We ran r²SCAN0 on Cs4Al2O4(O2) in C2 and found that its unit cell volume (Z = 4) is 1019 Å³.
We ran r2SCAN on Ni4In in Imma and found that its unit cell volume is 246.8 Å³ and its number of atoms in the cell is 20.
When C7H4Cl2O in P2_1, no. 4 is calculated with HSE06+D3, the cell volume V is 359.2 Å³ and the number of formula units Z is 2.
We ran PBE on spinel MnFe2O4 in Fd-3m and found that its unit cell volume (56 atoms) is 602.6 Å³.